1. bixbyite indium sesquioxide (Ia-3, #206), F_{O}–Zr_{In} center: r2SCAN meta-GGA binding energy of the complex (F_{O}^{•} + Zr_{In}^{•} -> (F_{O}–Zr_{In})^{••}, isolated defects minus complex) -0.47 eV